{"formula": "Rh2Pd2Pt", "sg": "Cmcm", "xc": "DFT (r2SCAN)", "total magnetic moment per atom [μ_B/atom]": 0.00}
{"formula": "Ca₂NbO₆Rh", "sg": "P2₁/c", "xc": "DFT (r2SCAN)", "mean atomic volume [Å³ per atom]": 11.7}
{"formula": "Zr6InGa", "sg": "P4/mmm", "xc": "DFT (r2SCAN)", "elastic stiffness constant C11 [GPa]": 148, "elastic stiffness constant C12 [GPa]": 78.9, "elastic stiffness constant C13 [GPa]": 78.6, "elastic stiffness constant C33 [GPa]": 147, "elastic stiffness constant C44 [GPa]": 73.9, "elastic stiffness constant C66 [GPa]": 76.1}
{"formula": "AgMg₃", "sg": "Pmmn", "xc": "DFT (r2SCAN)", "Ag 4d orbital occupancy per atom": 9.9, "mean energy of the filled silver 4d states measured from the Fermi level [eV]": -5.29}
{"formula": "CoPt", "sg": "C2/m", "experiment": "CoPt (P4/mmm): density 15.5 g/cm³; CoPt (phase not stated): Young's modulus 196.13 GPa (tempered after quenching, partly ordered)", "xc": "DFT (r2SCAN)", "shear modulus [GPa]": 70.1, "Young's modulus [GPa]": 190, "ν": 0.35, "density ρ [g/cm³]": 15.9, "K [GPa]": 218, "universal anisotropy index (5G_V/G_R + K_V/K_R − 6)": 1.8}
{"formula": "SZO (SrZrO₃)", "sg": "Pnma", "case": "under biaxial strain of +3% in the (100) plane", "xc": "AM05", "calculated E_gap [eV]": 3.37}
{"formula": "Ir₃Mg₂Si", "sg": "R3̄m", "xc": "DFT (r2SCAN)", "remark": "metallic, and in good metals electrons carry most of the heat", "Pugh ratio (K/G)": 2.41, "longitudinal sound velocity v_L [km s⁻¹]": 5.06, "transverse acoustic velocity [km s⁻¹]": 2.62, "average sound velocity [km s⁻¹]": 2.93, "Debye temp. [K]": 350, "lower limit of lattice thermal conductivity [W m-1 K-1]": 0.92}
{"formula": "F₄NiPd", "sg": "P2₁/c", "xc": "r2SCAN+U", "calculated minimum direct energy gap [eV]": 1.53}